DFT results

compound, space group, functional, result
LaAm4O(BO3)3, Cm, DFT-r2SCAN, total magnetic moment 28.00 μB per formula unit
Li8GeO6, P63cm, DFT-r2SCAN, magnetic moment 0.00 μB per formula unit